Re₄Si₇ (No. 8); HSE06 + spin-orbit coupling; undoped Seebeck coefficient along the third-best conducting direction at room temperature: -614 μV K⁻¹; undoped Seebeck coefficient along the third-best conducting direction at 600 K: -443 μV K⁻¹; undoped Seebeck coefficient along the third-best conducting direction at 900 K: -384 μV K⁻¹
Sn₃Pd₁₂W (No. 123); r2SCAN meta-GGA; bandgap calculated with spin–orbit coupling (SOC): 0.00 eV
sodium thiocyanate (NaSCN) (No. 62); r2SCAN meta-GGA; bulk modulus B0: 17 GPa
SiAsSe₃ (No. 148); r2SCAN+rVV10; bulk-to-shear modulus ratio: 1.76; longitudinal wave speed cL: 2.73 km/s; shear wave velocity: 1.55 km/s; mean sound speed: 1.72 km/s; characteristic Debye temperature Θ: 174 K; minimum lattice contribution to the thermal conductivity: 0.37 W m-1 K-1